{"formula": "orthorhombic GaAlSbBi", "sg": "Pmm2", "xc": "PET-MAD-S 1.6 (machine-learned potential)", "volume of the unit cell [Å³]": 122.7, "number of atoms in the cell": 4}
{"formula": "orthorhombic Cd2ZnS3", "sg": "Cmc21", "xc": "r²SCAN+rVV10", "volume of the unit cell [Å³]": 551.0, "number of atoms in the cell": 24}
{"formula": "TaW4", "sg": "C2/m", "xc": "DFT-PBEsol", "volume of the unit cell (10 atoms) [Å³]": 160.1}
{"formula": "tetragonal TiGe2O6", "sg": "P42/mnm", "xc": "HSEsol", "volume of the unit cell (Z = 2) [Å³]": 169.9, "volume per atom [Å³]": 9.440}
{"formula": "tetragonal LaY4", "sg": "I4/m", "xc": "MS-PBEl", "volume of the unit cell [Å³]": 343.2, "number of atoms in the cell": 10}
{"formula": "NaWSbO6", "sg": "P21", "xc": "DFT-r2SCAN", "volume of the unit cell (Z = 2) [Å³]": 217.6}
{"formula": "tetragonal Mg2Pr", "sg": "I41/amd", "xc": "PET-OMat-S (machine-learned potential)", "volume of the unit cell (12 atoms) [Å³]": 330.3}
{"formula": "orthorhombic RbAgTe", "sg": "Pnma", "xc": "HSE06+D3", "volume of the unit cell (Z = 4) [Å³]": 342.0, "volume per atom [Å³]": 28.50}
{"formula": "tetragonal UAsTe", "sg": "I4/mmm", "xc": "DFT-PBE", "volume of the unit cell (Z = 4) [Å³]": 301.6}
{"formula": "tetragonal InSc5Al2N8", "sg": "I-4m2", "xc": "DFT-PBEsol", "volume of the unit cell [Å³]": 427.8, "number of atoms in the cell": 32}
{"formula": "rhombohedral Rb3K2LiAs2", "sg": "R-3m", "xc": "DFT-PBEsol", "volume of the unit cell (hexagonal axes, 24 atoms) [Å³]": 802.9}
{"formula": "hexagonal CeCuGe", "sg": "P63/mmc", "xc": "DFT-r2SCAN", "volume of the unit cell [Å³]": 127.0, "number of formula units Z": 2}
{"formula": "tetragonal Cd5S4Se", "sg": "I4/mmm", "xc": "DFT (LDA)", "volume of the unit cell [Å³]": 394.9, "number of formula units Z": 2}
{"formula": "CdZn4Se5", "sg": "R3m", "xc": "DFT (LDA)", "volume of the unit cell (hexagonal axes, 30 atoms) [Å³]": 686.6, "volume per atom [Å³]": 22.89}
{"formula": "monoclinic W2MoGeSi5", "sg": "Cm", "xc": "PET-OMAD-S (machine-learned potential)", "volume of the unit cell (Z = 2) [Å³]": 244.7, "volume per atom [Å³]": 13.59}
{"formula": "hexagonal BaHgSn", "sg": "P63/mmc", "xc": "r²SCAN+rVV10", "volume of the unit cell [Å³]": 200.0, "number of formula units Z": 2, "volume per atom [Å³]": 33.33}
{"formula": "HfTaTi2O8", "sg": "C2/m", "xc": "MACE-MPA-0 (machine-learned potential)", "volume of the unit cell [Å³]": 278.8, "number of formula units Z": 2}
{"formula": "B3Al2Sb5", "sg": "C2", "xc": "DFT-PBE", "volume of the unit cell (Z = 2) [Å³]": 452.6}
{"formula": "rhombohedral K2Al2As2O7", "sg": "R-3m", "xc": "r²SCAN+rVV10", "volume of the unit cell (hexagonal axes, 39 atoms) [Å³]": 640.0}
{"formula": "orthorhombic ScTe2", "sg": "Pnma", "xc": "r²SCAN+U+rVV10", "volume of the unit cell [Å³]": 747.8, "number of formula units Z": 8}
{"formula": "BaO2", "sg": "Cmcm", "xc": "DFT-HSE06", "remark": "doubtful: it relaxed to a cell whose proportions differ from the given one's by over 8%", "volume of the unit cell [Å³]": 250.0, "number of formula units Z": 4, "volume per atom [Å³]": 20.83}
{"formula": "trigonal Ca2NiC2", "sg": "P-3m1", "xc": "PET-OMat-S (machine-learned potential)", "volume of the unit cell [Å³]": 87.13, "number of formula units Z": 1}
{"formula": "Fe5Ni4", "sg": "I4/mmm", "xc": "DFT-r2SCAN", "volume of the unit cell [Å³]": 202.5, "number of atoms in the cell": 18}
{"formula": "trigonal AlGe2Se", "sg": "P-3m1", "xc": "r²SCAN+rVV10", "volume of the unit cell [Å³]": 190.8, "number of formula units Z": 2}